According to r²SCAN, La₃Ru (I4̄2m, #121) has a unit cell volume (Z = 8) of 953.6 Å³ and a volume per atom of 29.80 Å³.
According to DFT-LDA, Cu₂GeSe₃ (Cc, #9) has a volume of the unit cell of 493.3 Å³ and a number of formula units Z of 4.
At the MACE-MPA-0 (machine-learned potential) level, CoO₆Pb₂Te (Fm3̄m, #225) (remark: not the ground state) shows a unit cell volume of 534.5 Å³, a number of formula units Z of 4 and a volume per atom of 13.36 Å³.
According to PET-OMAD-S (machine-learned potential), Si₂W (Fm3̄m, #225) has a volume of the conventional unit cell of 197.9 Å³, a number of atoms in the cell of 12 and a volume per atom of 16.49 Å³.
According to SevenNet-0 (machine-learned potential), Mg₅O₆Sn (C2/m, #12) has a unit-cell volume (Z = 2) of 260.8 Å³.
At the HSE level, AuHf₃ (Pm3̄n, #223) shows a volume of the unit cell of 163.2 Å³ and a number of atoms in the cell of 8.
At the r²SCAN level, Ba2SrGa2AsP3 (Cm) shows a volume of the unit cell (Z = 2) of 483.1 Å³.
According to PET-OMat-S (machine-learned potential), BaCoGa₂ (P2₁/m, #11) has a unit-cell volume (8 atoms) of 179.8 Å³.
According to WC, Al₂GaInN₄ (Cm, #8) has a cell volume (16 atoms) of 191.5 Å³.
At the r²SCAN level, Ga₆Hg₅O₁₄ (Cmc2₁, #36) shows a unit cell volume of 1388 Å³ and a number of formula units Z of 4.
At the HSE level, FrCs2NbO4 (I-42m) shows a volume of the unit cell (16 atoms) of 426.7 Å³.
According to GGA-PBEsol, ordered Zr₀.₂₅Ti₀.₇₅N (Pm3̄m, #221) has a cell volume of 80.27 Å³, a number of atoms in the cell of 8 and a volume per atom of 10.03 Å³.
At the GGA-PBEsol level, Ca₂O₆ScTa (P4/mmm, #123) shows a volume of the conventional unit cell of 128.1 Å³, a number of formula units Z of 1 and a volume per atom of 12.81 Å³.
At the GGA-PBEsol level, LaSb (P4/mmm, #123) shows a cell volume V (2 atoms) of 57.90 Å³ and a volume per atom of 28.95 Å³.
According to r²SCAN, CoMoP (P6̄2m, #189) has a volume of the unit cell (9 atoms) of 107.7 Å³ and a volume per atom of 11.97 Å³.
At the r²SCAN+rVV10 level, FeLiP (P4/nmm, #129) shows a cell volume (6 atoms) of 82.80 Å³ and a volume per atom of 13.80 Å³.
At the GGA-PBEsol level, RaSr2PdO5 (Immm) shows a unit cell volume (18 atoms) of 275.5 Å³.
At the GGA-PBEsol level, InAuPtSn (P3m1) shows a cell volume V of 83.94 Å³, a number of atoms in the cell of 4 and a volume per atom of 20.98 Å³.
According to GGA-PBEsol, C₈Ta₇Zr (I4/mmm, #139) has a volume of the conventional unit cell (Z = 2) of 356.8 Å³.
According to HISS, In2ZnHfN4 (Pm) has a volume of the conventional unit cell of 114.5 Å³ and a number of formula units Z of 1.
At the PET-OMAD-S (machine-learned potential) level, PtRuSi₂Zr₂ (Pmn2₁, #31) shows a unit cell volume of 190.7 Å³ and a number of atoms in the cell of 12.
According to r²SCAN, Pt₃Se₈Ta₂ (Pbam, #55) has a volume of the unit cell of 606.6 Å³ and a number of atoms in the cell of 26.
According to r²SCAN, TiPt2Ga2 (Pmmn) has a cell volume V (Z = 2) of 167.0 Å³.
At the r²SCAN+rVV10 level, MgAs2 (P41212) shows a conventional cell volume (Z = 8) of 637.7 Å³.